Calculated properties

Tl₂Cd₂O₃ (P2₁/c, no. 14) by HSE06 → volume of the unit cell (Z = 2) 265.6 Å³